Simulation summary

cobalt rhodium telluride CoRh2Te4 (C2/m) by DFT-PBE → net magnetic moment per f.u. 1.31 μB
vanadium titanium niobium sulfide VTiNbS6 (Cm) by vdW-DF-cx (remark: another spin order may be lower) → magnetic moment per formula unit 1.68 μB
neodymium platinum silicide NdPt2Si2 (P4/nmm) by DFT-r2SCAN (remark: 4f moments left out) → magnetic moment 0.00 μB/formula unit
EuCuSeF (P4/nmm) by r²SCAN+rVV10 → total spin moment 7.0 μB/formula unit